* NiCu4Si2S7 (P1), absolute temperature 300 K: r2SCAN lattice contribution to the thermal conductivity parallel to a 5.4 W m-1 K-1, κL along b 5.1 W m-1 K-1, κL,c 5.2 W m-1 K-1
* LiF, absolute temperature 300 K: r2SCAN lattice component of thermal conductivity (κl) 15 W m-1 K-1, isotopically pure lattice thermal conductivity 15 W m-1 K-1, lattice thermal conductivity κL for 100 nm grains 12 W m-1 K-1, thermal diffusivity of the lattice 3.6 mm²/s, ρc_v 4.18 MJ/(m³ K), heat-capacity-weighted phonon–phonon linewidth in per cent of frequency 4.6; vs experiment: thermal conductivity 0.113 W/(cm K) (single crystal, at 273 or 293 K)
* TiCrIn2F8 (P-1), absolute temperature 300 K: r²SCAN+U+rVV10 lattice component of thermal conductivity (κl) 1.5 W m-1 K-1, isotopically pure lattice thermal conductivity 1.5 W m-1 K-1, lattice thermal conductivity κL for 100 nm grains 1.4 W m-1 K-1, thermal diffusivity of the lattice 0.59 mm²/s, ρc_v 2.49 MJ/(m³ K), heat-capacity-weighted phonon–phonon linewidth in per cent of frequency 6.3
* Li3CeBi2 (P-3m1), at 300 K: r2SCAN lattice component of thermal conductivity (κl) 4.4 W m-1 K-1, isotopically pure lattice thermal conductivity 4.4 W m-1 K-1, lattice thermal conductivity κL for 100 nm grains 2.9 W m-1 K-1, thermal diffusivity of the lattice 2.8 mm²/s, ρc_v 1.58 MJ/(m³ K), heat-capacity-weighted phonon–phonon linewidth in per cent of frequency 2.1